compound, space group, case, theory, remark, result
CsTmZnSe₃, No. 63, Tm-site vacancy, r2SCAN+rVV10 with HSE06 band edges, further charges may be stable, "ZPL (e⁻ capture at q = -2) 1.45 eV; Franck-Condon shift dFC for capture of an electron by a center of charge -2 0.45 eV; average phonon energy for electron capture in charge state -2 18 meV; HR factor S, lower limit (e⁻ capture, charge state -2) 25.0; classical activation energy for non-radiative electron capture by a centre of charge -2 0.57 eV; Eem (radiative e⁻ capture, initial charge -2) 1.01 eV"
beta-Li₃PO₄, No. 31, "Mg on the Li site, site 2a at 0 0.16 0", r2SCAN with HSE06 band edges, -, "zero-phonon transition energy for hole capture by the q = 0 defect 6.99 eV; relaxation energy E_rel (hole capture, initial charge 0) 1.46 eV; average phonon energy for hole capture in charge state 0 76 meV; lower limit of the Huang-Rhys parameter for hole capture at q = 0 19.3; classical barrier for nonradiative hole capture in charge state 0 5.22 eV; luminescence peak if a centre of charge 0 captures a hole radiatively 5.53 eV"
Tb₃CuSiSe₇, No. 173, antisite Cu on the Si sublattice, r2SCAN with HSE06 band edges, -, zero-phonon transition energy for hole capture by the q = -3 defect 1.34 eV
zinc blende Ge₀.₅Si₀.₅, -, W interstitial, r2SCAN with HSE06 band edges, -, "ZPL (e⁻ capture at q = +1) 0.73 eV; Franck-Condon shift dFC for capture of an electron by a center of charge +1 0.10 eV; average phonon energy for electron capture in charge state +1 31 meV; HR factor S, lower limit (e⁻ capture, charge state +1) 3.1; classical activation energy for non-radiative electron capture by a centre of charge +1 1.04 eV; Eem (radiative e⁻ capture, initial charge +1) 0.63 eV"
Mg₂(SeO₃)F₂, No. 62, Mg self-interstitial, r2SCAN with HSE06 band edges, further charges may be stable, "zero-phonon transition energy for hole capture by the q = +1 defect 3.49 eV; relaxation energy E_rel (hole capture, initial charge +1) 2.27 eV; average phonon energy for hole capture in charge state +1 42 meV; lower limit of the Huang-Rhys parameter for hole capture at q = +1 53.7; classical barrier for nonradiative hole capture in charge state +1 0.17 eV; luminescence peak if a centre of charge +1 captures a hole radiatively 1.23 eV"
ordered Ga₀.₂₅Al₀.₇₅P, No. 215, antisite P on the Ga sublattice, HSE06, -, "zero-phonon transition energy for hole capture by the q = +1 defect 1.25 eV; relaxation energy E_rel (hole capture, initial charge +1) 0.25 eV; average phonon energy for hole capture in charge state +1 42 meV; lower limit of the Huang-Rhys parameter for hole capture at q = +1 6.0; classical barrier for nonradiative hole capture in charge state +1 0.97 eV; luminescence peak if a centre of charge +1 captures a hole radiatively 0.99 eV"
cubic Sc2O3, Ia-3, interstitial Sc, r2SCAN with HSE06 band edges, -, "zero-phonon transition energy for hole capture by the q = +2 defect 3.80 eV; relaxation energy E_rel (hole capture, initial charge +2) 0.88 eV; average phonon energy for hole capture in charge state +2 67 meV; lower limit of the Huang-Rhys parameter for hole capture at q = +2 13.0; luminescence peak if a centre of charge +2 captures a hole radiatively 2.92 eV"
Sr8PtSi2O14, C2, Al on Si's site, r2SCAN with HSE06 band edges, further charges may be stable, "ZPL (e⁻ capture at q = 0) 3.05 eV; Franck-Condon shift dFC for capture of an electron by a center of charge 0 0.86 eV; average phonon energy for electron capture in charge state 0 63 meV; HR factor S, lower limit (e⁻ capture, charge state 0) 13.6; classical activation energy for non-radiative electron capture by a centre of charge 0 1.40 eV; Eem (radiative e⁻ capture, initial charge 0) 2.19 eV"
Ba₄Zr₃O₁₀, No. 139, "Al on the Zr site, site 4e at 0 0 0.14", r2SCAN with HSE06 band edges, further charges may be stable, "ZPL (e⁻ capture at q = 0) 3.53 eV; Franck-Condon shift dFC for capture of an electron by a center of charge 0 1.01 eV; average phonon energy for electron capture in charge state 0 53 meV; HR factor S, lower limit (e⁻ capture, charge state 0) 19.1; classical activation energy for non-radiative electron capture by a centre of charge 0 1.57 eV; Eem (radiative e⁻ capture, initial charge 0) 2.52 eV"
xenotime YPO₄, -, S on the O site, r2SCAN with HSE06 band edges, further charges may be stable, "ZPL (e⁻ capture at q = +2) 6.28 eV; Franck-Condon shift dFC for capture of an electron by a center of charge +2 2.93 eV; average phonon energy for electron capture in charge state +2 67 meV; HR factor S, lower limit (e⁻ capture, charge state +2) 43.9; classical activation energy for non-radiative electron capture by a centre of charge +2 0.96 eV; Eem (radiative e⁻ capture, initial charge +2) 3.35 eV"
NaPO₃, No. 2, "Na-site vacancy, site 2i at 0.06 0.25 0.28", r2SCAN with HSE06 band edges, further charges may be stable, "ZPL (e⁻ capture at q = 0) 4.96 eV; Franck-Condon shift dFC for capture of an electron by a center of charge 0 1.56 eV; average phonon energy for electron capture in charge state 0 92 meV; HR factor S, lower limit (e⁻ capture, charge state 0) 17.0; classical activation energy for non-radiative electron capture by a centre of charge 0 1.86 eV; Eem (radiative e⁻ capture, initial charge 0) 3.41 eV"
corundum-type Mg4Ta2O9, P-3c1, "O vacancy, site 6f at 0.29 0 0.25", r2SCAN with HSE06 band edges, further charges may be stable, "zero-phonon transition energy for hole capture by the q = +1 defect 3.31 eV; relaxation energy E_rel (hole capture, initial charge +1) 1.25 eV; average phonon energy for hole capture in charge state +1 57 meV; lower limit of the Huang-Rhys parameter for hole capture at q = +1 21.9; classical barrier for nonradiative hole capture in charge state +1 0.84 eV; luminescence peak if a centre of charge +1 captures a hole radiatively 2.05 eV"
BaGeTeO₆, No. 149, Te self-interstitial, r2SCAN with HSE06 band edges, -, "ZPL (e⁻ capture at q = +2) 2.58 eV; Franck-Condon shift dFC for capture of an electron by a center of charge +2 1.52 eV; average phonon energy for electron capture in charge state +2 43 meV; classical activation energy for non-radiative electron capture by a centre of charge +2 0.18 eV; Eem (radiative e⁻ capture, initial charge +2) 1.06 eV; PL FWHM (300 K, electron capture, initial charge +2) 0.73 eV"
orthorhombic-I HfO₂, No. 61, "O-site vacancy, site 8c at 0.0 0.02 0.74", HSE06, further charges may be stable, "zero-phonon transition energy for hole capture by the q = +1 defect 3.90 eV; relaxation energy E_rel (hole capture, initial charge +1) 1.42 eV; average phonon energy for hole capture in charge state +1 49 meV; lower limit of the Huang-Rhys parameter for hole capture at q = +1 29.0; classical barrier for nonradiative hole capture in charge state +1 1.08 eV; luminescence peak if a centre of charge +1 captures a hole radiatively 2.48 eV"
monoclinic Ga₂Se₃, -, "Ga-site vacancy, site 4a at 0 0.09 0", r2SCAN with HSE06 band edges, -, "zero-phonon transition energy for hole capture by the q = -2 defect 1.51 eV; relaxation energy E_rel (hole capture, initial charge -2) 0.90 eV; average phonon energy for hole capture in charge state -2 9 meV; lower limit of the Huang-Rhys parameter for hole capture at q = -2 96.9; classical barrier for nonradiative hole capture in charge state -2 0.10 eV; luminescence peak if a centre of charge -2 captures a hole radiatively 0.61 eV"
Sr₂BN₂F, No. 62, O on the F site, r2SCAN with HSE06 band edges, further charges may be stable, "ZPL (e⁻ capture at q = 0) 3.13 eV; Franck-Condon shift dFC for capture of an electron by a center of charge 0 0.61 eV; average phonon energy for electron capture in charge state 0 51 meV; HR factor S, lower limit (e⁻ capture, charge state 0) 11.9; classical activation energy for non-radiative electron capture by a centre of charge 0 2.61 eV; Eem (radiative e⁻ capture, initial charge 0) 2.52 eV"
As2Se3, C2/m, "Ge on As's site, site 4i at 0.3 0 0.86", DD-RSH-CAM, -, "zero-phonon transition energy for hole capture by the q = -1 defect 0.51 eV; relaxation energy E_rel (hole capture, initial charge -1) 0.23 eV; average phonon energy for hole capture in charge state -1 18 meV; lower limit of the Huang-Rhys parameter for hole capture at q = -1 12.7; classical barrier for nonradiative hole capture in charge state -1 0.09 eV; luminescence peak if a centre of charge -1 captures a hole radiatively 0.28 eV"
YScO2(O2), Cm, "Cl on O's site, site 2a at 0.78 0 0.66", r2SCAN with HSE06 band edges, -, ZPL (e⁻ capture at q = +1) 3.00 eV; classical activation energy for non-radiative electron capture by a centre of charge +1 0.07 eV
Cs₂CdSn₃Se₈, No. 19, "Al on the Sn site, site 4a at 0.23 0.43 0.98", r2SCAN+rVV10 with HSE06 band edges, further charges may be stable, "ZPL (e⁻ capture at q = 0) 1.27 eV; Franck-Condon shift dFC for capture of an electron by a center of charge 0 0.61 eV; average phonon energy for electron capture in charge state 0 20 meV; HR factor S, lower limit (e⁻ capture, charge state 0) 30.2; classical activation energy for non-radiative electron capture by a centre of charge 0 0.18 eV; Eem (radiative e⁻ capture, initial charge 0) 0.66 eV"
Zn2GaPN4, I-4, N on Ga's site, r2SCAN with HSE06 band edges, -, "zero-phonon transition energy for hole capture by the q = -1 defect 2.30 eV; relaxation energy E_rel (hole capture, initial charge -1) 0.72 eV; average phonon energy for hole capture in charge state -1 65 meV; classical barrier for nonradiative hole capture in charge state -1 0.87 eV; luminescence peak if a centre of charge -1 captures a hole radiatively 1.58 eV; full width at half maximum of the emission band at 300 K for hole capture at charge -1 0.55 eV"
KErO₂, No. 166, Mg on the Er site, r2SCAN with HSE06 band edges, -, "ZPL (e⁻ capture at q = 0) 4.42 eV; Franck-Condon shift dFC for capture of an electron by a center of charge 0 1.27 eV; average phonon energy for electron capture in charge state 0 46 meV; HR factor S, lower limit (e⁻ capture, charge state 0) 27.8; classical activation energy for non-radiative electron capture by a centre of charge 0 1.96 eV; Eem (radiative e⁻ capture, initial charge 0) 3.15 eV"
AgIr(SO4)2, C2/m, Ir vacancy, r2SCAN with HSE06 band edges, further charges may be stable, "ZPL (e⁻ capture at q = -2) 1.76 eV; Franck-Condon shift dFC for capture of an electron by a center of charge -2 0.56 eV; average phonon energy for electron capture in charge state -2 103 meV; HR factor S, lower limit (e⁻ capture, charge state -2) 5.5; classical activation energy for non-radiative electron capture by a centre of charge -2 0.63 eV; Eem (radiative e⁻ capture, initial charge -2) 1.19 eV"
ordered ZnTe₀.₇₅Se₀.₂₅, No. 215, F on the Te site, r2SCAN+rVV10 with HSE06 band edges, -, "ZPL (e⁻ capture at q = 0) 1.25 eV; Franck-Condon shift dFC for capture of an electron by a center of charge 0 0.97 eV; average phonon energy for electron capture in charge state 0 15 meV; HR factor S, lower limit (e⁻ capture, charge state 0) 63.0; classical activation energy for non-radiative electron capture by a centre of charge 0 0.02 eV"
VOF3, P21/c, "F vacancy, site 4e at 0.41 0.61 0.81", r2SCAN+rVV10 with HSE06 band edges, further charges may be stable, zero-phonon transition energy for hole capture by the q = 0 defect 3.24 eV; average phonon energy for hole capture in charge state 0 68 meV; luminescence peak if a centre of charge 0 captures a hole radiatively 2.50 eV
Sr₂NbN₃, No. 15, "C on the N site, site 4e at 0 0.59 0.25", r2SCAN with HSE06 band edges, -, "ZPL (e⁻ capture at q = 0) 2.44 eV; Franck-Condon shift dFC for capture of an electron by a center of charge 0 0.36 eV; average phonon energy for electron capture in charge state 0 68 meV; HR factor S, lower limit (e⁻ capture, charge state 0) 5.3; classical activation energy for non-radiative electron capture by a centre of charge 0 3.04 eV; Eem (radiative e⁻ capture, initial charge 0) 2.09 eV"
tetragonal PbTiO₃, No. 99, Bi on the Pb site, HSE06, further charges may be stable, "zero-phonon transition energy for hole capture by the q = 0 defect 2.63 eV; relaxation energy E_rel (hole capture, initial charge 0) 0.72 eV; average phonon energy for hole capture in charge state 0 80 meV; lower limit of the Huang-Rhys parameter for hole capture at q = 0 9.0; classical barrier for nonradiative hole capture in charge state 0 1.26 eV; luminescence peak if a centre of charge 0 captures a hole radiatively 1.91 eV"
tetragonal YNbO₄, No. 88, Y self-interstitial, r2SCAN with HSE06 band edges, further charges may be stable, "zero-phonon transition energy for hole capture by the q = +2 defect 3.37 eV; relaxation energy E_rel (hole capture, initial charge +2) 0.98 eV; average phonon energy for hole capture in charge state +2 66 meV; lower limit of the Huang-Rhys parameter for hole capture at q = +2 14.8; classical barrier for nonradiative hole capture in charge state +2 1.46 eV; luminescence peak if a centre of charge +2 captures a hole radiatively 2.39 eV"
Dy₂ZnS₄, No. 62, antisite S on the Zn sublattice, r2SCAN with HSE06 band edges, -, "ZPL (e⁻ capture at q = -1) 1.95 eV; Franck-Condon shift dFC for capture of an electron by a center of charge -1 0.66 eV; average phonon energy for electron capture in charge state -1 23 meV; HR factor S, lower limit (e⁻ capture, charge state -1) 28.4; classical activation energy for non-radiative electron capture by a centre of charge -1 0.63 eV; Eem (radiative e⁻ capture, initial charge -1) 1.29 eV"
stannite CuZn₂InSe₄, -, Se-site vacancy, r2SCAN with HSE06 band edges, further charges may be stable, ZPL (e⁻ capture at q = +2) 0.92 eV; classical activation energy for non-radiative electron capture by a centre of charge +2 0.02 eV
Rb₂ZnH₄, No. 62, H self-interstitial, r2SCAN with HSE06 band edges, further charges may be stable, "zero-phonon transition energy for hole capture by the q = -1 defect 3.15 eV; relaxation energy E_rel (hole capture, initial charge -1) 1.60 eV; luminescence peak if a centre of charge -1 captures a hole radiatively 1.55 eV; full width at half maximum of the emission band at 300 K for hole capture at charge -1 0.73 eV"
SrCa₂Se₃, No. 164, Se self-interstitial, r2SCAN+rVV10 with HSE06 band edges, -, "ZPL (e⁻ capture at q = +1) 2.61 eV; Franck-Condon shift dFC for capture of an electron by a center of charge +1 0.47 eV; average phonon energy for electron capture in charge state +1 21 meV; HR factor S, lower limit (e⁻ capture, charge state +1) 22.1; classical activation energy for non-radiative electron capture by a centre of charge +1 2.44 eV; Eem (radiative e⁻ capture, initial charge +1) 2.14 eV"
CdSiAsP, No. 24, Nb on the Si site, r2SCAN with HSE06 band edges, -, "ZPL (e⁻ capture at q = +1) 1.13 eV; Franck-Condon shift dFC for capture of an electron by a center of charge +1 0.09 eV; Eem (radiative e⁻ capture, initial charge +1) 1.03 eV; PL FWHM (300 K, electron capture, initial charge +1) 0.16 eV"